Simulation summary

* rock-salt YbS [Fm-3m]: DFT (r2SCAN) cell volume V 170.9 Å³, number of formula units Z 4